Calculated properties

Within r²SCAN, Mg$_4$Pt$_5$Sn$_6$ in R3m, no. 160 is found to have a number of electrons in occupied 5d states per Pt atom of 9.2, a centroid of the occupied Pt 5d PDOS (E$_F$ = 0) of -3.65 eV, a number of electrons in occupied 5s states per Sn atom of 1.6, a centroid of the occupied Sn 5s PDOS (E$_F$ = 0) of -7.58 eV, a number of electrons in occupied 5p states per Sn atom of 2.9 and a centroid of the occupied Sn 5p PDOS (E$_F$ = 0) of -3.32 eV.